Compound	Symmetry	Theory	Result
HfTi2As2	P4/mbm	DFT (r2SCAN)	interband ε2 (3 eV) 14; interband ε2 (5 eV) 9.9
SrIr2In2	P21/m, No. 11	DFT (r2SCAN)	interband ε2 (3 eV) 9.5; interband ε2 (5 eV) 4.3
Zr2TiAuC	P4/mmm, No. 123	DFT (r2SCAN)	interband ε2 (3 eV) 14; interband ε2 (5 eV) 13
Y2TiRh4Ge3	P-4m2, No. 115	DFT (r2SCAN)	interband ε2 (0.5 eV) 52; interband ε2 (0.75 eV) 30; interband ε2 (1 eV) 32; interband ε2 (1.25 eV) 26; interband ε2 (1.5 eV) 19; interband ε2 (2 eV) 19
NiPdSn	P21/m, No. 11	DFT (r2SCAN)	interband ε2 (3 eV) 11; interband ε2 (5 eV) 8.4
Pt3Cu12Au	P4/mmm, No. 123	DFT (r2SCAN)	interband ε2 (0.5 eV) 34; interband ε2 (0.75 eV) 40; interband ε2 (1 eV) 43; interband ε2 (1.25 eV) 28; interband ε2 (1.5 eV) 23; interband ε2 (2 eV) 16
Ca3Pt2In3	P-62m	DFT (r2SCAN)	interband ε2 (0.5 eV) 124; interband ε2 (0.75 eV) 45; interband ε2 (1 eV) 29; interband ε2 (1.25 eV) 22; interband ε2 (1.5 eV) 13; interband ε2 (2 eV) 10
Pd7B3	P63mc, No. 186	DFT (r2SCAN)	interband ε2 (0.5 eV) 115; interband ε2 (0.75 eV) 75; interband ε2 (1 eV) 48; interband ε2 (1.25 eV) 25; interband ε2 (1.5 eV) 19; interband ε2 (2 eV) 15
Ti2Ir6B	P4/mmm, No. 123	DFT (r2SCAN)	interband ε2 (3 eV) 37; interband ε2 (5 eV) 9.0
AgAu6Ga2	Amm2, No. 38	DFT (r2SCAN)	interband ε2 (0.5 eV) 87; interband ε2 (0.75 eV) 72; interband ε2 (1 eV) 47; interband ε2 (1.25 eV) 42; interband ε2 (1.5 eV) 37; interband ε2 (2 eV) 16
SmAu3Al7	R-3c, No. 167	DFT (r2SCAN)	interband ε2 (3 eV) 22; interband ε2 (5 eV) 7.1
ScTa4C4	I4/m, No. 87	DFT (r2SCAN)	interband ε2 (3 eV) 11; interband ε2 (5 eV) 10
Ba2Sr3InAl5	P-6m2, No. 187	DFT (r2SCAN)	interband ε2 (3 eV) 13; interband ε2 (5 eV) 4.3
La3MgAg4	P4/mmm	DFT (r2SCAN)	interband ε2 (3 eV) 7.5; interband ε2 (5 eV) 6.0
Zr6FeAu2	P-62m, No. 189	DFT (r2SCAN)	interband ε2 (3 eV) 15; interband ε2 (5 eV) 8.2
Sr3La2N4	C2/m, No. 12	DFT (r2SCAN)	interband ε2 (0.5 eV) 5.0; interband ε2 (0.75 eV) 3.6; interband ε2 (1 eV) 5.3; interband ε2 (1.25 eV) 4.7; interband ε2 (1.5 eV) 3.1; interband ε2 (2 eV) 3.9
PtInGe	R-3m, No. 166	DFT (r2SCAN)	interband ε2 (3 eV) 14; interband ε2 (5 eV) 6.9
Sr3Au4Ga2	C2/m	DFT (r2SCAN)	interband ε2 (0.5 eV) 70; interband ε2 (0.75 eV) 59; interband ε2 (1 eV) 37; interband ε2 (1.25 eV) 22; interband ε2 (1.5 eV) 18; interband ε2 (2 eV) 13
TiTaMnCo	F-43m, No. 216	DFT (r2SCAN)	interband ε2 (0.5 eV) 18; interband ε2 (0.75 eV) 20; interband ε2 (1 eV) 27; interband ε2 (1.25 eV) 26; interband ε2 (1.5 eV) 24; interband ε2 (2 eV) 28
IrPt2	P-3m1	DFT (r2SCAN)	interband ε2 (0.5 eV) 217; interband ε2 (0.75 eV) 101; interband ε2 (1 eV) 63; interband ε2 (1.25 eV) 42; interband ε2 (1.5 eV) 34; interband ε2 (2 eV) 22
MgCoIn	Pmmm, No. 47	DFT (r2SCAN)	interband ε2 (3 eV) 11; interband ε2 (5 eV) 5.6
IrZn2	Cmcm	DFT (r2SCAN)	interband ε2 (0.5 eV) 11; interband ε2 (0.75 eV) 13; interband ε2 (1 eV) 25; interband ε2 (1.25 eV) 28; interband ε2 (1.5 eV) 22; interband ε2 (2 eV) 20
PdAg4Au4	I4/mmm, No. 139	DFT (r2SCAN)	interband ε2 (0.5 eV) 114; interband ε2 (0.75 eV) 41; interband ε2 (1 eV) 16; interband ε2 (1.25 eV) 9.5; interband ε2 (1.5 eV) 7.8; interband ε2 (2 eV) 8.8
Ca2Ni3IrSi4	P-4m2, No. 115	DFT (r2SCAN)	interband ε2 (0.5 eV) 60; interband ε2 (0.75 eV) 50; interband ε2 (1 eV) 47; interband ε2 (1.25 eV) 28; interband ε2 (1.5 eV) 18; interband ε2 (2 eV) 15